Simulation summary

r2SCAN meta-GGA gives RuMgP (P-62m, No. 189) a field gradient Vzz (Mg) of -0.67 ×10²¹ V/m², a field gradient's asymmetry (Mg) of 0.78, a quadrupole coupling size (Mg) of 3.21 MHz, a highest NQR line (Mg) of 0.881 MHz, a field gradient Vzz (Ru) of 8.87 ×10²¹ V/m² and a field gradient's asymmetry (Ru) of 0.44.

r2SCAN meta-GGA predicts that La2O3 (C2/m) has a shear modulus of 33 GPa and a Young's modulus of 87 GPa.

r2SCAN meta-GGA gives SnIn2Ir3Y3 (Amm2, No. 38) a colour CIELAB (L*) of 72, a colour CIELAB (a*) of 1, a colour CIELAB (b*) of -8 and a colour CIELAB (C*) of 8.

r2SCAN meta-GGA gives amorphous Ge26Se65Te9 (remark: a learned potential made the glass) a static dielectric constant of 9.866.